With r2SCAN+rVV10, we obtain for KCu2Hg4 [No. 123] a share of sunlight that a flat surface absorbs of 26 %, a plasmonic quality −ε1/ε2 at 633 nm of 0.57 and a reflectance at 633 nm of 76 %.